Calculated properties

When SrRh2Ga5 [Immm] is calculated with r²SCAN, the main component V<sub>zz</sub> of the EFG tensor at Sr is 5.48 ×10²¹ V/m², the strontium electric field gradient (EFG) asymmetry parameter is 0.10, the absolute value of eQV_zz/h at the strontium nucleus is 40.4 MHz, the max. NQR freq. (Sr) is 6.73 MHz, the main component V<sub>zz</sub> of the EFG tensor at Rh is -3.64 ×10²¹ V/m² and the rhodium electric field gradient (EFG) asymmetry parameter is 0.08. We ran r²SCAN on tetragonal IrRuLaSi<sub>2</sub> [I-4m2, No. 119] and found that its main component V<sub>zz</sub> of the EFG tensor at La is -12.4 ×10²¹ V/m², its lanthanum electric field gradient (EFG) asymmetry parameter is 0.00, its absolute value of eQV_zz/h at the lanthanum nucleus is 62.0 MHz, its max. NQR freq. (La) is 13.3 MHz and its ruthenium electric field gradient (EFG) asymmetry parameter is 0.00.